At the DFT (r2SCAN) level, orthorhombic LaY3 in Cmcm shows a La 5d partial density of states at the Fermi level per eV per La atom of 0.91, a La 4f partial density of states at the Fermi level per eV per La atom of 0.11 and an Y 4d partial density of states at the Fermi level per eV per Y atom of 0.89. According to DFT (r2SCAN), RbMg(SO4)2 in P-3 has a mean-field estimate of the ordering temperature of 124 K. According to r²SCAN + SOC, tetragonal CaMnRuAs2 in I-4m2 has a MAE per unit volume of 0.24 MJ/m³ and a magneto-crystalline anisotropy energy E_MCA of 0.14 meV per magnetic atom. According to TPSS, tetragonal Mg4GaSn5 in P4/mmm (remark: doubtful: it includes the strain energy of another functional's geometry) has a ΔH_f of -0.1 eV/atom. According to SevenNet-0 (machine-learned potential), orthorhombic ZnNi2In in Pmm2 (using the ZnPt2In cell parameters) has a wavenumber of the lowest-lying optical phonon at the Brillouin zone centre (negative if imaginary) of 33.22 cm^-1. According to r²SCAN+U, monoclinic MnAlF5 in C2/c has a 46 component of the elastic stiffness tensor in Voigt notation of -12.1 GPa. According to DFT-PBEsol, tetragonal SrCaSb in I4/mmm has a V/N of 33 Å^3/atom. At the DFT (r2SCAN) level, hexagonal PtV4S8 in P63/mmc shows a 5d-projected electron count per Pt site in the occupied bands of 8.5, a band center ε_5d − E_F of occupied Pt states of -4.29 eV, a 3d-projected electron count per V site in the occupied bands of 3.9, a band center ε_3d − E_F of occupied V states of -2.56 eV, a 3p-projected electron count per S site in the occupied bands of 4.4 and a band center ε_3p − E_F of occupied S states of -4.13 eV. According to r²SCAN + SOC, CrRh4 in I4/m has a spin magnetization of 0.29 T. At the DFT (r2SCAN) level, chalcopyrite CdGeP2 in I-42d shows an energy offset between the first and second valence bands of 0.16 eV. At the DFT (r2SCAN) level, triclinic Ag2CuAsO4 in P1 shows an effective mass of holes at 12° to the bc-plane normal of 1.9 m₀, a hole mass 33° off the (010) normal of 4.0 m₀ and a hole effective mass m_h* at 32° from [001] of 12 m₀. According to hybrid DFT (HSE06), the Sn(3d5/2) photoemission peak of cubic Ag3Sn2Si3P6 in I-43m has a VBM-referenced binding energy (BE) of 483.16 eV. According to DFT (r2SCAN), SrLa2F8 in Cm (remark: elastically unstable) has a 11 component of the elastic stiffness tensor in Voigt notation of 142 GPa, a 12 component of the elastic stiffness tensor in Voigt notation of 35.5 GPa, a 13 component of the elastic stiffness tensor in Voigt notation of 19.1 GPa, a 22 component of the elastic stiffness tensor in Voigt notation of 140 GPa, a 23 component of the elastic stiffness tensor in Voigt notation of 37.2 GPa and a 33 component of the elastic stiffness tensor in Voigt notation of 96.0 GPa. According to DFT (r2SCAN), tetragonal Ru2Co2Ag in I4mm (using the Ru2Co2Cu cell parameters) (remark: doubtful) has a C44 of 175.6 GPa, a Poisson's ratio (Hill) of 0.328, a longitudinal acoustic velocity (polycrystalline average) of 6.204 km s⁻¹, a speed of sound (shear waves, polycrystal) of 3.138 km s⁻¹ and an elastic-constant Debye temperature T_D of 455.3 K. According to DFT (r2SCAN), U4Os7Si6 in I4/mmm (remark: the magnetic order is undecided) has a magnetic moment of 0.5 μB per atom. According to HSE06, on the structure from HSEsol, of the electrons alone, at long wavelengths, orthorhombic TiPoO4 in Cmc21 has an index of refraction calculated with HSE06 of 2.359 and a birefringence Δn calculated with HSE06 of 0.070.